First-principles data

With PBE, we obtain for cubic perovskite NiTlF3 a total magnetic moment of 0.00 μB/formula unit.
Calculations on WSr3N4 (P-421c) with r²SCAN+rVV10 yield a total magnetic moment of 0.00 μB/formula unit.
With r²SCAN+U, we obtain for ZrVO7P (R3) a total magnetic moment of 0.00 μB/formula unit.
With r²SCAN, we obtain for Ti16CrAl15 (P4/mmm) a total magnetic moment of 3.96 μB/formula unit.
Calculations on NpTlK2Cl6 (P21/c) with r²SCAN+rVV10 yield a total magnetic moment of 4.0 μB/formula unit.
With r²SCAN+rVV10, we obtain for Ge4Te3Se (R3m) a total magnetic moment of 0.00 μB/formula unit.
With PBEsol, we obtain for CoFe3 (R-3m) a total magnetic moment of 8.98 μB/formula unit.
Calculations on Ti3Ca2N5 (R-3m) with r²SCAN yield a total magnetic moment of 0.00 μB/formula unit.
Calculations on NaScTe2O6 (R3) with HSE06+D3 yield a total magnetic moment of 0.00 μB/formula unit.
With HSE06, we obtain for Ta4Sr5O15 (P-3m1) a total magnetic moment of 0.00 μB/formula unit.
Calculations on LiBaP (P63/mmc) with r²SCAN yield a total magnetic moment of 0.00 μB/formula unit.
Calculations on KIn4P4F24Br (I4) with r²SCAN yield a total magnetic moment of 0.00 μB/formula unit.